{"formula": "Ac2RuO6H", "sg": "P21/c", "case": "99Ru Mössbauer spectrum", "xc": "r2SCAN", "δ(Ru) relative to metallic Ru [mm/s]": 0.03, "signed quadrupole coupling constant (QCC) of Ru [mm/s]": -0.32, "Ru-site Vzz [×10²¹ V/m²]": -4.12, "ηQ(Ru)": 0.18}
{"formula": "trigonal CsMgRuCl6", "sg": "#149", "case": "99Ru Mössbauer parameters", "xc": "r²SCAN+rVV10", "δ(Ru) relative to metallic Ru [mm/s]": -0.66, "signed quadrupole coupling constant (QCC) of Ru [mm/s]": 1.29, "Ru-site Vzz [×10²¹ V/m²]": 16.6, "ηQ(Ru)": 0.81}